Computed values

Calculations on Tl5IBr4 (I4/mmm) with r2SCAN+rVV10 yield a CBM effective mass of 0.39 mₑ.

Calculations on conduction-band electrons in SrCaO2 (P4/mmm, no. 123) with HSE06 with spin–orbit coupling yield a highest power factor normalised by the relaxation time at 300 K of 11 ×10¹⁰ W/(m K² s), a highest power factor normalised by the relaxation time at 600 K of 31 ×10¹⁰ W/(m K² s) and a highest power factor normalised by the relaxation time at 900 K of 56 ×10¹⁰ W/(m K² s).